[r2SCAN+SOC] Ba₄PbCl₁₀ [R-3m]: valence-band spin-splitting energy = 0.00 meV, valence-band spin-splitting constant = 0.00 eV Å, magnitude of the conduction-band spin splitting = 0.00 meV, spin-splitting parameter α of the conduction band = 0.00 eV Å
[r2SCAN+SOC] C₇H₇BN₂O [P2₁/c]: valence-band spin-splitting energy = 0.00 meV, valence-band spin-splitting constant = 0.00 eV Å, magnitude of the conduction-band spin splitting = 0.00 meV, spin-splitting parameter α of the conduction band = 0.00 eV Å
[r2SCAN+SOC] Zr₂CrFe₃ [P6₃/mmc]: Cr orbital moment for magnetization along the c axis = -0.037 μB, orbital magnetic moment of zirconium with spins along the a axis = -0.004 μB, orbital magnetic moment of chromium with spins along the a axis = -0.028 μB
[r2SCAN with HSE06's shift] a-Ge₄₀Si₂₃S₃₇ (remark: a learned potential made the glass): n (λ = 1550 nm) = 3.107
[r2SCAN shifted to the HSE06 gap] La2Si2O7 [C2/m]: static index of refraction (electronic only) = 1.74, electronic contribution to the dielectric constant = 3.03, 589 nm refractive index = 1.76, zero-frequency electronic birefringence Δn(0) = 0.062, birefringence at 589 nm = 0.065, ν_d = 56; vs experiment: La2Si2O7 (phase not stated): refractive index = 1.752 (at 589 nm, least principal value)
[r2SCAN] LuNi5 [P6/mmm], +1% uniaxial strain along [0001]: electronic density of states near the Fermi level (within about 0.2 eV) = 0.739 states/eV per atom, spin polarization around the Fermi energy = -52.78 %, largest local spin magnetic moment μ_spin = 0.461 μB
[r2SCAN] LaPdCu₂ [Cmcm]: electronic DOS at the Fermi energy = 0.40 per eV per atom
[r2SCAN] Fe₃Ni (11-20) surface [R-3m], 2 Fe termination above FeNi: WF = 4.8 eV
[r2SCAN] La₂YCu₃O₆ (110) surface [C2/m], film 7.2 angstroms in thickness: surface IP = 4.1 eV
[r2SCAN+rVV10] MnScSn2Te5 [Cmc21]: density of states at the Fermi level with spin-orbit coupling = 0.28 per eV per atom
[r2SCAN] Ca₂HfSnN₄ (10-1) surface [P2/m], N termination above CaSn, from the bulk band edges: surface IP = 3.9 eV
[r2SCAN+SOC] RbAgNa₂SeS [Imm2]: electron effective mass m* = 0.19 m0